Task: estimate the r²SCAN result for Na2CuH4 (sodium copper hydride) (#139).
Answer: mean atomic volume 10.2 A^3/atom

Q: What does r²SCAN give for KBrCl4 (#2)?
A: The mean atomic volume is 31.4 A^3/atom.